First-principles data

Task: estimate the DFT (PBEsol) result for thio-LISICON Li4GeS4.
Answer: unit cell volume (36 atoms) 657.0 Å³

Q: What does r2SCAN+rVV10 give for BiScSnO6 (P4_2nm, #102)?
A: The unit cell volume is 225.9 Å³, the number of atoms in the cell is 18 and the volume per atom is 12.55 Å³.

Q: What does DFT (r2SCAN) give for eta-Ti3N2?
A: The unit cell volume (hexagonal axes) is 171.1 Å³ and the number of formula units Z is 3.

Q: What does DFT (r2SCAN) give for Mn2B (P6_222, #180)?
A: The unit cell volume (Z = 6) is 164.9 Å³ and the volume per atom is 9.160 Å³.

Q: What does PET-OMAD-S (machine-learned potential) give for Ga2PAs (C2/m, #12)?
A: The unit cell volume is 344.0 Å³ and the number of atoms in the cell is 16.

Q: What does r2SCAN+rVV10 give for NbO2Br (Cmcm)?
A: The unit cell volume (16 atoms) is 273.8 Å³.

Task: estimate the DFT (PBEsol) result for Cs2PbF6 (Fm-3m, #225).
Answer: unit cell volume (Z = 4) 787.1 Å³

Task: estimate the rev-vdW-DF2 result for YBiTe (P4/nmm, #129).
Answer: unit cell volume (6 atoms) 177.6 Å³

Task: estimate the DFT (r2SCAN) result for Pt2Ag (P6_3/mmc, #194).
Answer: unit cell volume (Z = 2) 94.62 Å³

Q: What does PBE+D3(BJ) give for Ga4Se3S (P3m1, #156)?
A: The unit cell volume is 190.0 Å³ and the number of formula units Z is 1.

Task: estimate the PET-OMAD-S (machine-learned potential) result for Li3MoO3F3 (R3, #146).
Answer: unit cell volume (hexagonal axes) 306.7 Å³ and number of atoms in the cell 30

Task: estimate the revPBE result for HfSi2O6 (C222, #21).
Answer: unit cell volume (18 atoms) 313.3 Å³